| formula | symmetry | functional | result |
|---|---|---|---|
| MgRhPdZn | F-43m | DFT-r2SCAN | distance to the convex hull 1 meV atom⁻¹; cohesive energy (E_coh) 3.78 eV per atom; N(EF) 0.29 per eV per atom; bare linear specific-heat coefficient γb 2.68 mJ/(mol K²); density 8.74 g/cm3 |
| Ti6CoTe2 | P-62m | DFT-r2SCAN | distance to the convex hull 26 meV atom⁻¹; cohesive energy (E_coh) 4.61 eV per atom; N(EF) 0.77 per eV per atom; bare linear specific-heat coefficient γb 16.29 mJ/(mol K²); density 6.44 g/cm3; formation energy per atom including spin-orbit coupling -0.453 eV per atom |